Crystal, Symmetry, Case, Method, Remark, Result
ZrCu2SeS2, "C2/m, No. 12", -, r2SCAN meta-GGA, -, stiffness matrix element C46 1.5 GPa
Cs2LiGaP2, Ibam, -, r²SCAN+rVV10, -, mean Bader atomic volume of cesium 36.2 Å^3; mean Bader atomic volume of lithium 3.9 Å^3; mean Bader atomic volume of gallium 14.5 Å^3; mean Bader atomic volume of phosphorus 34.7 Å^3
ordered Sc0.2In0.6Ga0.2N, "R3m, No. 160", -, DFT (PBEsol), -, frequency of the lowest Γ-point optical mode (negative values denote imaginary frequencies) 53.03 cm⁻¹
Zr4LaN6, "Cmcm, No. 63", -, r2SCAN meta-GGA, -, real part ε1 of the complex permittivity for 633 nm light 5.8; imaginary part of the relative permittivity at 633 nm 0.93
BiY3O7, "Cmcm, No. 63", -, HSE06 hybrid DFT, -, high-frequency dielectric constant ε∞ 4.15; refractive index 2.04; birefringence magnitude 0.052; R (below Eg) 0.117; αel 18.6 Å³ per formula unit
Pm-3m RbCaF3(110)/I-42d CuGaSe2(110) interface, -, -, r²SCAN+rVV10, -, work per unit area to separate the interface into two free surfaces 0.619 J m⁻²; d_min (film–substrate) 1.93 Å; interfacial dipole -1.68 eV
LaCaN4, "C2, No. 5", "neutral interstitial hydrogen atom, 24-atom cell, from the pure elements", HSE06 hybrid DFT, doubtful: it includes the strain energy of another functional's geometry, defect formation energy 0.5 eV
Zn2Co3Ti2, "R-3m, No. 166", -, r2SCAN meta-GGA, -, shear modulus of elasticity 44.5 GPa; Young's modulus 119 GPa; ν 0.34; theoretical density 7.20 g cm⁻³; B 125 GPa; universal anisotropy 2.9
Ca3CuNi2P4O16, "C2/c, No. 15", -, r²SCAN+U shifted to the HSE06 gap, -, refractive index at 589 nm nearly parallel to a* 1.66; refractive index along the b axis at 589 nm 1.70; refractive index at 589 nm at 6° to the c axis 1.70
Pd2Ag3Au2, C2/m, -, r2SCAN meta-GGA, -, B0 139 GPa
FeTlRbCl4, "P-1, No. 2", -, r²SCAN+U+rVV10 shifted to the HSE06 gap, -, index of refraction at 13° to the b-axis for a wavelength of 589 nm 1.81; real part of the refractive index at 589 nm with the electric field 31° off the a axis 1.83; refractive index at 589 nm at 8° to the c axis 1.85
Y8CP3Te4, R-3m, -, r²SCAN+rVV10, -, (ρλ)_max (worst transport axis) 53.2 ×10⁻¹⁶ Ω m²
cobalt sulfarsenide, "Pmn21, No. 31", -, TM, -, enthalpy of formation -0.5 eV/atom
RhTaB3, "Cmcm, No. 63", -, r2SCAN meta-GGA, -, stiffness matrix element C44 172 GPa; stiffness matrix element C55 187 GPa; stiffness matrix element C66 176 GPa
RuRhPt4Al6, I4/mmm, -, DFT-LDA, -, density of states within about 0.4 eV of the Fermi energy 0.285 states/eV per atom
Al3Ru4Mo, "P4/mmm, No. 123", -, r2SCAN meta-GGA, -, volume 14 Å3/atom
Pt5Ga3 on SiGe(001), -, -, r²SCAN with HSE06 band edges, this method failed its lab check, n-SBH 0.83 eV; p-SBH 0.20 eV
Bi2Sr2O2Se3, "C2/m, No. 12", -, r2SCAN meta-GGA, -, static dielectric constant κ 43
TiMn3, Cm, -, r2SCAN meta-GGA, -, minimum Mn–Mn interatomic distance 2.37 Å; Ti–Mn nearest-neighbor distance 2.75 Å
AuNiS2, "P63/mmc, No. 194", -, r2SCAN meta-GGA, -, density of electronic states at εF 0.38 per eV per atom
Ra2YbSbO6, Fm-3m, -, r²SCAN shifted to the HSE06 gap, -, direct absorption onset at α = 10 μm⁻¹ 8.32 eV; direct absorption coefficient at 589 nm 0.00 per μm; ideal solar cell efficiency for a 0.5 μm thick absorber with direct absorption only 0.0 %
Pb2Rh, "I4/mcm, No. 140", -, r2SCAN meta-GGA, -, enthalpy of formation -0.1 eV/atom
BiCo2Sc8, "C2/m, No. 12", -, r2SCAN meta-GGA, -, magnitude of the spin contribution to the cobalt magnetic moment in the presence of SOC 0.93 μ_B
MoTaSe2Te2, "P3m1, No. 156", +1.6% biaxial strain in the (0001) plane, HSE06 hybrid DFT, -, density of states within about 0.2 eV of the Fermi energy 0.389 states/eV per atom
BAl2N2As, "P3m1, No. 156", -, DFT (PBEsol), -, average electron effective mass 0.27 mₑ
trirutile V2LiF6, -, -, r²SCAN+U, -, "ħω_p 0.45 eV; square root of the mean-square Fermi velocity 0.75 ×10⁵ m/s; product of electrical resistivity ρ and carrier mean free path λ 193 ×10⁻¹⁶ Ω m²; minimum plasma frequency 0.45 eV; ωp,max 0.46 eV; ρ × λ (best axis) 180 ×10⁻¹⁶ Ω m²"
Ba2Sr3InAl5, P-6m2, "(10-10) surface, ending in 2 Ba over 2 Al", r2SCAN meta-GGA, -, work function 2.2 eV
CrCoTlF6, "Cm, No. 8", -, r²SCAN+U, -, energy above the convex hull 6 meV atom⁻¹; theoretical density 5.13 g cm⁻³; ΔHf (incl. SOC) -2.577 eV/atom
Pt9CoCr2, "P4/mmm, No. 123", -, r²SCAN with spin–orbit coupling, -, orbital contribution to the Cr magnetic moment with spins oriented along the c axis 0.076 μ_B
Zn2AuCa, "Cmcm, No. 63", -, BEEF-vdW, doubtful: it includes the strain energy of another functional's geometry, enthalpy of formation -0.4 eV/atom
Sn4Au3PdLa2, "P-4m2, No. 115", -, r2SCAN meta-GGA, -, hyperbolic spectral bandwidth Δ(ħω) 0.00 eV; average interband ε₂ between 800 and 2500 nm 27
NaPO3NH3, P63, -, r2SCAN meta-GGA, signs depend on the cell's orientation, second-order NLO tensor element d33 -0.66 pm/V; second-order NLO tensor element d31 -0.41 pm/V